DFT results

Q: What does r²SCAN+rVV10 give for a-(In₂O₃)₀.₅₈₃(Ga₂O₃)₀.₂₆₉(SnO₂)₀.₁₄₈ (remark: a learned potential made the glass)?
A: The phonon heat capacity C_v(100 K) in the harmonic approximation is 0.172 J/(g K), the phonon heat capacity C_v(150 K) in the harmonic approximation is 0.251 J/(g K), the phonon heat capacity C_v(200 K) in the harmonic approximation is 0.312 J/(g K), the phonon heat capacity C_v(250 K) in the harmonic approximation is 0.356 J/(g K), the phonon heat capacity C_v(300 K) in the harmonic approximation is 0.388 J/(g K) and the phonon heat capacity C_v(400 K) in the harmonic approximation is 0.429 J/(g K).

Q: What does r²SCAN+rVV10 give for amorphous 54.6In₂O₃·30.6Al₂O₃·14.8SiO₂ (remark: a learned potential made the glass)?
A: The phonon heat capacity C_v(100 K) in the harmonic approximation is 0.179 J/(g K), the phonon heat capacity C_v(150 K) in the harmonic approximation is 0.270 J/(g K), the phonon heat capacity C_v(200 K) in the harmonic approximation is 0.344 J/(g K), the phonon heat capacity C_v(250 K) in the harmonic approximation is 0.401 J/(g K), the phonon heat capacity C_v(300 K) in the harmonic approximation is 0.444 J/(g K) and the phonon heat capacity C_v(400 K) in the harmonic approximation is 0.501 J/(g K).

Task: estimate the r²SCAN+rVV10 result for amorphous 77Ta₂O₅·23ZrO₂ (remark: a learned potential made the glass).
Answer: phonon heat capacity C_v(100 K) in the harmonic approximation 0.132 J/(g K), phonon heat capacity C_v(150 K) in the harmonic approximation 0.194 J/(g K), phonon heat capacity C_v(200 K) in the harmonic approximation 0.241 J/(g K), phonon heat capacity C_v(250 K) in the harmonic approximation 0.277 J/(g K), phonon heat capacity C_v(300 K) in the harmonic approximation 0.304 J/(g K) and phonon heat capacity C_v(400 K) in the harmonic approximation 0.340 J/(g K)

Q: What does r²SCAN+rVV10 give for a-Ge₈Sb₃₉Te₅₃ (remark: a learned potential made the glass)?
A: The phonon heat capacity C_v(100 K) in the harmonic approximation is 0.173 J/(g K), the phonon heat capacity C_v(150 K) in the harmonic approximation is 0.190 J/(g K), the phonon heat capacity C_v(200 K) in the harmonic approximation is 0.197 J/(g K), the phonon heat capacity C_v(250 K) in the harmonic approximation is 0.200 J/(g K), the phonon heat capacity C_v(300 K) in the harmonic approximation is 0.202 J/(g K) and the phonon heat capacity C_v(400 K) in the harmonic approximation is 0.204 J/(g K).